DFT results

Compound  Space group  Case  Method  Remark  Formation energy per atom [eV/atom]
Ba2Au2BiAs  No. 187  -  r²SCAN+rVV10  -  -1.0
Pd6GaBi  No. 123  -  DFT (r2SCAN)  -  -0.4
C7H7MnN7O  Cc  -  r²SCAN+rVV10  -  0.0
Mg6Cd2Zn4Te3Se9  No. 6  -  DFT (PBEsol)  -  -0.8
Cr3Pt12In  No. 123  -  DFT (r2SCAN)  -  -0.4
Sr6IrPt  No. 38  -  r²SCAN+rVV10  -  -0.3
Gd3ScO6  R-3  -  DFT (r2SCAN)  -  -3.8
NbVIr2Ge2  No. 6  -  DFT (r2SCAN)  -  -0.6
BaPbIn2I6  R3  -  r²SCAN+rVV10  -  -1.0
Y4RuNi3  No. 123  -  DFT (PBEsol)  -  -0.4
RbCO  No. 139  -  DFT (PBEsol)  -  -0.9
Cu3Co9O16  R3m  -  r²SCAN+U  -  -1.1
Ti2Pt2Cu2ZnAl  P-4m2  -  DFT (r2SCAN)  -  -0.7
Y2Pd3GaAl4  No. 115  -  DFT (r2SCAN)  -  -0.8
InAl3N3P  No. 156  -  DFT (PBEsol)  -  -0.7
Pt3SnSe6  Pm  no spin  r²SCAN+rVV10  -  -0.5
Rb3Ta2NCl10  No. 139  -  r²SCAN+rVV10  -  -1.9
C7H5BrO2  P21/c  -  r²SCAN+rVV10  -  -0.2
TlZnRuF6  No. 74  -  DFT (r2SCAN)  -  -2.1
TiVS2  No. 149  -  DFT-LDA  doubtful: it includes the strain energy of another functional's geometry  -1.4
Re7Fe  No. 225  -  DFT (PBEsol)  -  0.1
La3Te4  I-43d  -  r²SCAN+rVV10  -  -1.9
AgAu2CuIn2  No. 156  -  OFR2  doubtful: it includes the strain energy of another functional's geometry  0.0
Sr2P2O2Se3  C2/m  -  DFT (r2SCAN)  -  -1.6
Pd2HfGe2  No. 139  -  DFT (PBEsol)  -  -0.5
lithium tellurite  No. 2  -  r²SCAN+rVV10  -  -1.8
Li2GeSe3  Imm2  -  PET-OMAD-S (machine-learned potential)  -  -0.8
Sc2ZrGa2  No. 127  -  DFT (r2SCAN)  -  -0.5
Hf2FeSi  No. 63  -  DFT (r2SCAN)  -  -0.5
B2 TiOs  No. 221  -  DFT (r2SCAN)  -  -0.8
Sr2CaPbS4  No. 10  -  PET-OMAD-S (machine-learned potential)  -  -1.8
RaAgAmTe3  Cmcm  -  r²SCAN+rVV10  -  -1.3